{"formula": "ZrGa", "sg": "I4_1/amd", "xc": "r²SCAN", "phonon contribution to the entropy (T = 50 K) [J/(mol K)]": 4.6, "phonon contribution to the entropy (T = 100 K) [J/(mol K)]": 19.6, "phonon contribution to the entropy (T = 200 K) [J/(mol K)]": 46.2, "phonon contribution to the entropy (T = 298 K) [J/(mol K)]": 64.4, "phonon contribution to the entropy (T = 600 K) [J/(mol K)]": 98.2, "phonon contribution to the entropy (T = 1000 K) [J/(mol K)]": 123.6}
{"formula": "La4Zn3Al", "sg": "R-3m", "xc": "r²SCAN", "E_above_hull [meV per atom]": 24, "cohesive energy Ec [eV/atom]": 3.31, "N(EF) [per eV per atom]": 1.06, "bare Sommerfeld coefficient [mJ/(mol K²)]": 20.00, "ρ_calc [g/cm^3]": 6.03}